First-principles data

## orthorhombic Ti6CO2(001) surface (Pnnm, #58), film 8.9 angstroms in thickness
hybrid DFT (HSE06) results
work function: 2.99 eV

## tetragonal TiIr2In(110) surface (P4/mmm, #123), film 10.5 angstroms in thickness
hybrid DFT (HSE06) results
work function: 4.59 eV

## hexagonal VRu3(0001) surface (P63/mmc, #194), film 8.4 angstroms in thickness
r2SCAN+SOC results
work function: 4.62 eV

## NaZr2AsTe2 (R-3m), (10-11) surface, ending in Te over Na, Zr and As
r2SCAN+rVV10 results
work function: 3.48 eV

## tetragonal SrPdSn3(001) surface (I4mm, #107), Pd termination above 2 Sn
DFT (r2SCAN) results
work function: 4.52 eV

## tetragonal Nb2VAu2(001) surface (I4/mmm, #139), film 22.8 angstroms in thickness
DFT (r2SCAN) results
work function: 4.79 eV

## trigonal BaIn2Ge2(0001) surface (P-3m1, #164)
DFT (PBEsol) results
work function: 4.32 eV

## fluorite-type PtGa2(111) surface (Fm-3m, #225)
DFT (r2SCAN) results
work function: 4.33 eV